{"compound": "1T-HfS2", "method": "r2SCAN+D3(BJ)", "mean electron effective mass [electron masses]": 0.61}
{"compound": "NaTaTeO6", "space_group": "P-31c, trigonal", "method": "r2SCAN", "mean electron effective mass [electron masses]": 0.81}
{"compound": "GdBiSe3", "space_group": "Pnma", "method": "r2SCAN+rVV10", "mean electron effective mass [electron masses]": 1.26}
{"compound": "Pb3SnSe2S2", "space_group": "C2/m", "method": "r2SCAN", "remark": "doubtful", "mean electron effective mass [electron masses]": 0.13}
{"compound": "ordered Ba0.5Sr0.5InSnH", "space_group": "Pm, monoclinic", "system": "1 + 1 superlattice", "method": "PBEsol", "mean electron effective mass [electron masses]": 0.23}
{"compound": "delafossite AgGaO2", "space_group": "R-3m, rhombohedral", "system": "+0.8% uniaxial strain along [0001]", "method": "WC", "mean electron effective mass [electron masses]": 0.30}
{"compound": "Mg2MnTaO6", "space_group": "P2_1/m, monoclinic", "method": "r2SCAN+U", "mean electron effective mass [electron masses]": 2.00}
{"compound": "ordered GeAl1.5Ga0.5O4", "space_group": "P1, triclinic", "method": "PBEsol", "mean electron effective mass [electron masses]": 1.18}